Simulation summary

* monoclinic ZrO2 in P21/c, C on O's site next to a vacancy of O: r2SCAN meta-GGA metastable (+5/+4) level relative to the valence band maximum 1.83 eV, metastable (+4/+3) level relative to the valence band maximum 1.76 eV, metastable (+3/+2) level relative to the valence band maximum 2.15 eV, metastable (+2/+1) level relative to the valence band maximum 1.76 eV, metastable (+1/0) level relative to the valence band maximum 1.54 eV